1. CsF6RbSn (P3m1, no. 156): PBEsol unit cell volume (Z = 1) 162.4 Å³
2. Pt3Ru (Pm-3m, no. 221): LDA conventional cell volume (4 atoms) 57.16 Å³